Computed values

## rhombohedral Al<sub>4</sub>C<sub>3</sub> in R-3m, #166, interstitial carbon
r²SCAN with HSE06 band edges results
transition level above valence band (0/-1): 1.43 eV
transition level below conduction band (0/-1): 0.73 eV
transition level above valence band (-1/-2): 1.59 eV
transition level below conduction band (-1/-2): 0.57 eV

## MgO in Fm-3m, #225, silver interstitial
DD-RSH-CAM results
remark: further charges may be stable
transition level above valence band (0/-1): 7.72 eV
transition level below conduction band (0/-1): 0.85 eV

## CuInSSe in Cc, #9, copper-site vacancy
DD-RSH-CAM results
transition level above valence band (0/-1): 0.05 eV
transition level below conduction band (0/-1): 1.33 eV

## alpha-Al<sub>2</sub>O<sub>3</sub>, pair made of nitrogen incorporated on the oxygen sublattice and an oxygen-site vacancy
PBE0 results
transition level above valence band (+4/+3): 1.10 eV
transition level above valence band (+3/+2): 1.40 eV
transition level above valence band (+2/+1): 2.28 eV
transition level above valence band (+1/0): 4.47 eV
transition level above valence band (0/-1): 5.04 eV

## beta-Ga2O3 in C2/m, C on O's site next to S on O's site
r²SCAN results
remark: at or just beyond a band edge in HSE06
transition level above valence band (0/-2): 3.53 eV

## ordered Hg<sub>0.25</sub>Cd<sub>0.75</sub>Te in P-4m2, #115, indium incorporated on the cadmium sublattice, Wyck. 2f, x/a = 0.5, y/b = 0.5, z/c = 0.25
DD-RSH-CAM results
transition level above valence band (+1/0): 1.44 eV
transition level below conduction band (+1/0): 0.00 eV

## CSi in P3m1, #156, aluminum incorporated on the carbon sublattice, crystallographic site 1c: x/a = 2/3, y/b = 1/3, z/c = 0.95
r²SCAN with HSE06 band edges results
transition level above valence band (0/-1): 2.00 eV
transition level below conduction band (0/-1): 0.64 eV
experiment: CSi (4H, P63mc): defect level above the valence band 0.23 eV (for Al, acceptor); CSi (6H, P63mc): defect level above the valence band 239 meV (for Al, shallow acceptor)

## BaLa<sub>2</sub>O<sub>7</sub>Sc<sub>2</sub> in P4<sub>2</sub>/mnm, #136, potassium incorporated on the barium sublattice
DD-RSH-CAM results
remark: further charges may be stable
transition level above valence band (0/-1): 1.52 eV
transition level below conduction band (0/-1): 5.03 eV

## Cd2Sn2AsP3 in C2, Sb on Sn's site
r²SCAN+rVV10 with HSE06 band edges results
transition level above valence band (+1/0): 0.96 eV
transition level below conduction band (+1/0): 0.01 eV

## CuIn<sub>2</sub>PS<sub>2</sub> in I-4m2, #119, magnesium incorporated on the copper sublattice
HSE results
transition level above valence band (+1/0): 0.97 eV
transition level below conduction band (+1/0): 0.01 eV

## low quartz (O<sub>2</sub>Si), pair made of arsenic incorporated on the silicon sublattice and phosphorus incorporated on the silicon sublattice
r²SCAN results
remark: the host may rearrange around As_Si–P_Si(0); the host may rearrange around As_Si–P_Si(-2)
transition level above valence band (0/-2): 5.95 eV

## AgAsMgO<sub>4</sub> in I-4, #82, nitrogen incorporated on the oxygen sublattice
HSE results
remark: further charges may be stable
transition level above valence band (0/-1): 2.13 eV
transition level below conduction band (0/-1): 1.38 eV